Computed values

r²SCAN+U predicts that Ba6Mn5O15 (space group R32) has an energy above the convex hull of 1 meV atom⁻¹ and a crystallographic density Dx of 5.90 g/cm3.
r²SCAN+U gives CsKNp2O7 (space group No. 123) an energy above the convex hull of 35 meV atom⁻¹ and a crystallographic density Dx of 6.53 g/cm3.
r²SCAN+rVV10 predicts that CuIn3Sb2Te2 (space group No. 115) has an energy above the convex hull of 13 meV atom⁻¹, an energy of cohesion of 3.09 eV atom⁻¹, a crystallographic density Dx of 5.84 g/cm3 and an energy of formation including the spin-orbit interaction of -0.255 eV atom⁻¹.
r²SCAN gives Cs3Pb2PaO6 (space group P-3m1) an energy above the convex hull of 0.0 meV atom⁻¹, an energy of cohesion of 4.81 eV atom⁻¹, a crystallographic density Dx of 6.82 g/cm3 and an energy of formation including the spin-orbit interaction of -2.193 eV atom⁻¹.